Calculated properties

r²SCAN+U shifted to the HSE06 gap run on BaCr2O4 in Pmmn finished: n_a(589 nm) = 2.08, refractive index along the b axis at 589 nm = 2.05, index of refraction along c at a wavelength of 589 nm = 2.09
r²SCAN run on Y2Pd9Sn in P4/mmm finished: ρ × λ (worst axis) = 25.3 ×10⁻¹⁶ Ω m²